Computed values

We ran HSEsol on α-quartz silicon dioxide(0001) surface (9.2 Å film) and found that its surface ionization energy is 9.66 eV. As measured, SiO2 (amorphous) has a surface ionisation energy of 9.4 eV.